formula; symmetry; functional; remark; mixing energy relative to Rb2TlInO4 and Cs2TlInO4 in the P2/m structure [meV/atom]
CsRbTlInO4; P2/m, #10; WC; doubtful: it includes the strain energy of another functional's geometry; 1.012